Calculated properties

According to hybrid DFT (HSE06), ScIrCoGa [F-43m] has a Poisson's ratio (Hill average) of 0.254, a longitudinal speed of sound in a polycrystal of 5.570 km/s, a transverse speed of sound in a polycrystal of 3.200 km/s and an elastic Debye temperature of 438.1 K.

According to hybrid DFT (HSE06), W$_3$Cr [Fm-3m] has a Poisson's ratio (Hill average) of 0.279, a longitudinal speed of sound in a polycrystal of 5.572 km/s, a transverse speed of sound in a polycrystal of 3.087 km/s and an elastic Debye temperature of 417.1 K.

According to DFT-PBEsol, TaPt$_2$ [Immm] has a Poisson's ratio (Hill average) of 0.312, a longitudinal speed of sound in a polycrystal of 4.686 km/s, a transverse speed of sound in a polycrystal of 2.448 km/s and an elastic Debye temperature of 326.6 K.